{"formula": "Mg3 N6 Ti1 Zr2", "sg": "C2/m", "xc": "DFT-r2SCAN", "CBM effective mass [m0]": 0.47}
{"formula": "Ca1 Cu6 Ga4", "sg": "P-6m2", "xc": "DFT-r2SCAN", "mean net atomic charge of Ca from Bader analysis [e]": 1.39, "mean net atomic charge of Cu from Bader analysis [e]": -0.21, "mean net atomic charge of Ga from Bader analysis [e]": -0.04}
{"formula": "Ca2 F2 O2", "sg": "C2/m", "case": "calculated at 300 K", "xc": "DFT-r2SCAN", "lattice thermal conductivity [W/(m·K)]": 9.5, "lattice thermal conductivity without isotope scattering [W/(m·K)]": 9.6, "lattice thermal conductivity of a polycrystal with 100 nm grains [W/(m·K)]": 7.3, "lattice thermal diffusivity [mm²/s]": 3.6, "isochoric heat capacity Cv [MJ/(m³ K)]": 2.65, "heat-capacity-weighted mean anharmonic linewidth relative to frequency (%)": 1.9}
{"formula": "N12 P6 S1 Zn4", "sg": "I-43m", "case": "electrons as charge carriers", "xc": "r2SCAN with spin–orbit coupling", "maximum PF/τ at 300 K [×10¹⁰ W/(m K² s)]": 6.2, "maximum PF/τ at 600 K [×10¹⁰ W/(m K² s)]": 19, "maximum PF/τ at 900 K [×10¹⁰ W/(m K² s)]": 32}
{"formula": "PtCu2Zn", "sg": "P4/mmm", "case": "(221) surface", "xc": "r2SCAN+rVV10", "γ_surf [J/m^2]": 2.02}
{"formula": "Bi1 Na3 Se6 Y2", "sg": "C2/m", "xc": "r2SCAN+rVV10", "E_hull [meV atom⁻¹]": 2, "atomisation energy per atom [eV atom⁻¹]": 4.18, "density ρ [g/cc]": 5.03, "formation energy per atom including spin-orbit coupling [eV atom⁻¹]": -1.587}
{"formula": "MnF5", "sg": "P21", "xc": "r2SCAN+U+rVV10 shifted to the HSE06 gap", "theoretical energy difference ΔE (absorption onset minus band gap) [eV]": 0.01, "photon energy at which the direct absorption coefficient reaches 10 μm⁻¹ [eV]": 2.42, "589 nm absorption coefficient due to k-conserving transitions [per μm]": 0.00, "limiting efficiency of a 0.5-micrometre-thick solar cell based on the direct absorption spectrum [%]": 18.2}
{"formula": "Ba2CaTeO6", "sg": "Fm-3m", "case": "Eu on Ca's site", "xc": "r2SCAN with HSE06 band edges", "remark": "further charges may be stable", "(+1/0) charge transition level above the VBM [eV]": 3.34, "(+1/0) charge transition level below the CBM [eV]": 1.88, "(0/-2) charge transition level above the VBM [eV]": 4.71, "(0/-2) charge transition level below the CBM [eV]": 0.51}